Computed values

DFT (r2SCAN) gives Y6NS5 [C2/m, monoclinic] a distance to the convex hull of 30 meV atom⁻¹, an E_coh of 5.87 eV/atom, a N(EF) of 0.35 per eV per atom, an unrenormalized Sommerfeld coefficient γ0 of 10.0 mJ/(mol K²) and a volumetric mass density of 4.88 g/cm^3.
DFT (r2SCAN) predicts that Hf5CN4 [I4/m, tetragonal] has a distance to the convex hull of 11 meV atom⁻¹, an E_coh of 7.62 eV/atom, a N(EF) of 0.28 per eV per atom, an unrenormalized Sommerfeld coefficient γ0 of 6.6 mJ/(mol K²), a volumetric mass density of 13.55 g/cm^3 and a formation enthalpy with spin-orbit coupling of -1.762 eV/atom.